Compound, Symmetry, System, Functional, Remark, Surface energy [J m⁻²]
3R-AgGaO₂, -, (011̄2) face, r2SCAN, -, 0.82
B11 ZrAg, P4/nmm, "(0 0 1) face, 19.6 Å thick layer", r2SCAN, -, 2.49
NbBSi2, R3m, "(11-20) surface, 4.7 Å film", PET-OMat-S (machine-learned potential), -, 1.25
rutile-type RuO₂, -, "(1 0 0) face, 11.2 Å thick layer", r2SCAN, doubtful: it includes the strain energy of another functional's geometry, 1.72